First-principles data

Within DD-r2SCANH, cubic Be₃MgSe₄ (space group P4̄3m) is found to have a calculated minimum direct band gap of 4.140 eV.